First-principles data

Compound; Space group; System; expt.; Theory; Remark; Result
Y2VAu3 intermetallic; R-3m; -; -; PET-OMat-S (machine-learned potential); -; mean atomic volume 20.8 Å³/atom
La3CuGeSe7; P63; Ge on La's site, in the growth that favours it most; -; r²SCAN+rVV10 with HSE06 band edges; further charges may be stable; ΔH_f (E_F = E_VBM + E_g/2) 0.73 eV
chiolite Na5Al3F14; -; -; refractive index 1.33 (chiolite), size of the birefringence 0.007 (chiolite, single crystal, at 589 nm); r²SCAN shifted to the HSE06 gap; -; "long-wavelength index of refraction 1.35; high-frequency dielectric constant ε_∞ 1.81; refractive index at a wavelength of 589 nm 1.35; long-wavelength birefringence 0.003; birefringence at a wavelength of 589 nm 0.003; Abbe value 130"
Au8GeSb2; C2/m; -; -; r²SCAN; -; "EFG asymmetry (Ge) 0.99; abs(C_Q) for Ge 8.62 MHz; maximum germanium nuclear quadrupole resonance (NQR) frequency 1.32 MHz; zz component of the Sb electric-field-gradient tensor in its principal axis system 3.38 ×10²¹ V/m²; EFG asymmetry (Sb) 0.66"
CoNi2 intermetallic; Immm; -; -; r²SCAN; -; "ε_2^inter(3 eV) 13; ε_2^inter(5 eV) 3.9"
TiNi2Si2 (titanium nickel silicide); P4/mbm; -; -; PET-OMat-S (machine-learned potential); -; mean atomic volume 12.3 Å³/atom
LaAu4Ag intermetallic; F-43m; -; -; HSE06; -; mean atomic volume 20.6 Å³/atom
SrAg2Ge2 (strontium silver germanide); I4/mmm; -; -; r²SCAN; -; bulk modulus B_0 69 GPa